Simulation summary

crystal & space group & theory & energy above the hull (EAH) [meV/atom] & cohesive energy [eV atom⁻¹] & N(E_F) [per eV per atom] & γ_band [mJ/(mol K²)] & crystallographic density D_x [g cm⁻³] & energy of formation including the spin-orbit interaction [eV atom⁻¹] \\
\hline
Y2ZnSnGe & Pmmn & r2SCAN meta-GGA & 64 & 4.11 & 0.24 & 2.85 & 5.92 & -0.744 \\